Calculated properties

According to r2SCAN, lithium niobate-type zinc metagermanate (remark: signs depend on the cell's orientation) has a piezoelectric coefficient e15 of 0.11 C m⁻², a piezoelectric coefficient e22 of 0.14 C m⁻², a piezoelectric coefficient e31 of 0.38 C m⁻² and a piezoelectric coefficient e33 of 1.99 C m⁻².

According to r2SCAN, RhSi2Y3 (space group Pnma) has a mean atomic volume of 22.6 Å^3/atom.